crystal & symmetry & theory & result \\
\hline
scandium titanium phosphide (ScTiP$_{2}$) & R$\bar{3}$m & HSE06 hybrid DFT & volume of the unit cell (hexagonal axes) 200.2 Å³; number of atoms in the cell 12 \\
Li$_{4}$Cs$_{2}$BrCl$_{5}$ & I$\bar{4}$2m & r2SCAN meta-GGA & unit cell volume 626.7 Å³; number of atoms in the cell 24 \\